Calculated properties

diamond cubic Si [Fd-3m], In on Si's site next to S on Si's site by r2SCAN → (0/+) thermodynamic transition level above the valence band edge 0.62 eV
AgZnInSe3 [Cm], Ag_{Zn} by HSE06 → (-/0) thermodynamic transition level above the valence band edge 0.10 eV, (-/0) thermodynamic transition level below the conduction band edge 0.85 eV
Sr5Mo2N7 [P-1], S_{N}, atomic position 2i: 0.47, 0.35, 0.42 by r²SCAN with HSE06 band edges (remark: further charges may be stable) → (0/+) thermodynamic transition level above the valence band edge 1.27 eV, (0/+) thermodynamic transition level below the conduction band edge 0.82 eV
BaGa(BO3)F2 [P63/m], O vacancy by DD-RSH-CAM (remark: further charges may be stable) → (0/2+) thermodynamic transition level above the valence band edge 5.18 eV, (0/2+) thermodynamic transition level below the conduction band edge 4.50 eV
Mg2TeS [P3m1], Te_{i} by DD-RSH-CAM (remark: further charges may be stable) → (0/2+) thermodynamic transition level above the valence band edge 0.34 eV, (0/2+) thermodynamic transition level below the conduction band edge 2.75 eV
As2 K4 Zn1 [R-3m], Zn antisite on the K site, Wyckoff 6c, x = 0, y = 0, z = 0.38 by r²SCAN+rVV10 with HSE06 band edges (remark: further charges may be stable) → (-/+) thermodynamic transition level above the valence band edge 1.12 eV, (-/+) thermodynamic transition level below the conduction band edge 0.31 eV
C16H6O8Pb2 [C2/m], Cl_{O}, on the 8j site with fractional coordinates 0.2, 0.19, 0.79 by DD-RSH-CAM → (0/+) thermodynamic transition level above the valence band edge 2.72 eV, (0/+) thermodynamic transition level below the conduction band edge 1.44 eV
BaSrMgSi2O7 [P21], Vac_{Si}, Wyckoff position 2a (0.44, 0.47, 0.6) by r²SCAN with HSE06 band edges → (+/2+) thermodynamic transition level above the valence band edge 0.90 eV, (+/2+) thermodynamic transition level below the conduction band edge 5.40 eV, (0/+) thermodynamic transition level above the valence band edge 2.03 eV, (0/+) thermodynamic transition level below the conduction band edge 4.27 eV, (-/0) thermodynamic transition level above the valence band edge 2.78 eV, (-/0) thermodynamic transition level below the conduction band edge 3.51 eV
polar orthorhombic hafnium oxide [Pca21], La_{Hf}-Zr_{Hf} complex by r2SCAN (remark: the host may rearrange around La_Hf–Zr_Hf(+1); the host may rearrange around La_Hf–Zr_Hf(+2)) → (+/2+) thermodynamic transition level above the valence band edge -0.23 eV
HfSnSi2O7 [C2], F_{O}, on the 4c site with fractional coordinates (0.14, 0.19, 0.26) by r²SCAN with HSE06 band edges → (0/+) thermodynamic transition level above the valence band edge 2.68 eV, (0/+) thermodynamic transition level below the conduction band edge 1.49 eV
fergusonite terbium tantalate, Co_{Ta} by HSE06 (remark: 4f levels left out) → (2-/-) thermodynamic transition level above the valence band edge 1.80 eV, (2-/-) thermodynamic transition level below the conduction band edge 3.91 eV, (3-/2-) thermodynamic transition level above the valence band edge 3.17 eV, (3-/2-) thermodynamic transition level below the conduction band edge 2.53 eV
alpha-quartz silica [P3221], C_{Si}-Mg_{Si} complex by HSE06 (remark: C_Si–Mg_Si can rearrange into a lower defect) → (-/0) thermodynamic transition level above the valence band edge 2.50 eV, (-/0) thermodynamic transition level below the conduction band edge 5.28 eV, (2-/-) thermodynamic transition level above the valence band edge 3.30 eV, (2-/-) thermodynamic transition level below the conduction band edge 4.48 eV